formula & space group & method & linear thermal expansion coefficient α_c at room temperature calculated with a machine learning interatomic potential [ppm/°C] \\
\hline
tetragonal LaRh₆CuGa₉ & I4mm & a learned potential, quasi-harmonic to first order, on a structure that the potential relaxed and DFT didn't & 15.3 \\
orthorhombic BaPd₅P₃ & Cmcm & a learned potential, quasi-harmonic to first order, on a structure that the potential relaxed and DFT didn't & 8.7 \\
cubic DyRhBi & F4̄3m & a learned potential, quasi-harmonic to first order, on a structure that the potential relaxed and DFT didn't & 11.5 \\
trigonal Tb₂Rh₃In & P3̄m1 & a learned potential, quasi-harmonic to first order, on a structure that the potential relaxed and DFT didn't & 6.7 \\
rhombohedral Pd₂Cu₃Zn₄In & R3̄m & a learned potential, quasi-harmonic to first order, on a structure that the potential relaxed and DFT didn't & 16.5 \\
MgPd6CuB & F-43m & a learned potential, quasi-harmonic to first order, on a structure that the potential relaxed and DFT didn't & 10.9 \\